DFT results

crystal, space group, functional, result
Zr₃NbPd₂, "P4/mmm, tetragonal", HSE06 hybrid DFT, unit cell volume 114.7 Å³; number of formula units Z 1; volume per atom 19.11 Å³
CsNaOsO₄, "I4̄, tetragonal", SCAN+rVV10, unit cell volume (Z = 2) 315.8 Å³
Cu₂MgIn₂S₅, "Cm, monoclinic", HSE06 hybrid DFT, cell volume V (20 atoms) 436.0 Å³
LiBaLuSe₃, "Cmcm, orthorhombic", r2SCAN+rVV10, volume of the unit cell 608.2 Å³; number of formula units Z 4